Computed values

| Crystal | Symmetry | System | Method | Remark | E$_{form}$ [eV per atom] |
|---|---|---|---|---|---|
| La2Cu2Zn | Immm | - | BEEF-vdW | doubtful: it includes the strain energy of another functional's geometry | -0.2 |
| defect chalcopyrite ZnGa$_2$Te$_4$ | - | - | PBEsol | - | -0.3 |
| PbHg$_2$ZnTe$_3$S | Pmm2 | - | PET-MAD-S 1.6+D3(BJ) (machine-learned potential) | - | -0.3 |
| Tl3Hg2PaSe6 | C2/m | - | r²SCAN+rVV10 | - | -0.7 |
| NaSb(PO4)2 | C2/m | - | r²SCAN | - | -2.1 |
| AgZn$_2$GaSe$_4$ | Pm | - | PBEsol | - | -0.5 |
| C14H10N2O4S | P-1 | - | r²SCAN+rVV10 | - | -0.1 |
| MgNiO2 | P4/mmm | - | r²SCAN | - | -2.0 |
| Na$_3$FeMo$_2$O$_9$ | R3m | - | r²SCAN+U | - | -2.0 |
| Sr$_3$MgGeP$_4$ | P2$_1$2$_1$2$_1$ | - | r²SCAN | - | -1.0 |
| LaAg$_2$Ga$_2$ | I4/mmm | - | SevenNet-l3i5 (machine-learned potential) | doubtful: it relaxed to a cell whose proportions differ from the given one's by over 8% | -0.5 |
| NaIrO3 | Cmcm | - | r²SCAN | - | -1.2 |
| BaCa2V2O8 | R-3 | - | r²SCAN | - | -3.1 |
| Fe$_5$Al$_2$ | R$\bar{3}$m | - | PBEsol | - | -0.2 |
| LaTeO$_4$Cl | C2/m | - | r²SCAN | - | -2.0 |
| Cd$_4$Se$_3$Te | - | 2D slab | HSE06 | doubtful: it includes the strain energy of another functional's geometry | -0.5 |
| Na$_3$SrEu$_2$BiSb$_2$ | Amm2 | - | r²SCAN+rVV10 | - | -1.0 |
| Cs$_2$AuF | Pnma | - | r²SCAN+rVV10 | - | -1.6 |
| Cs3RuF6 | C2/m, No. 12 | - | r²SCAN | - | -2.6 |
| ZrCuAg | I4mm | - | AM05 | - | -0.1 |
| La$_3$Pt$_{13}$B$_2$ | P6/mmm | - | r²SCAN | - | -0.9 |
| Co$_6$NiPt$_{12}$ | R$\bar{3}$ | - | r²SCAN | - | -0.1 |
| Ni$_2$CuSi | I4/mmm | - | vdW-DF-cx | doubtful: it includes the strain energy of another functional's geometry | -0.4 |
| CuTiP$_2$ | P4/nmm | - | LDA | - | -0.7 |
| HfMoTc | Cmcm | - | r²SCAN | - | -0.4 |
| WMn2Zn | P4/mmm | - | r²SCAN-L | doubtful | 0.1 |
| Fe$_8$Sn | R$\bar{3}$ | - | r²SCAN | - | 0.0 |
| RbKH2Br4 | I422 | - | r²SCAN+rVV10 | - | -1.2 |
| MnTi$_3$N$_4$ | I4/mmm | - | r²SCAN | - | -1.6 |
| FeSbO$_3$ | Pnma | - | r²SCAN+U | - | -1.4 |
| Cd$_2$HgS$_2$Te | P3m1 | - | PET-OMAD-S (machine-learned potential) | - | -0.4 |
| Ta$_2$SbO$_7$ | Cc | - | r²SCAN+rVV10 | - | -2.6 |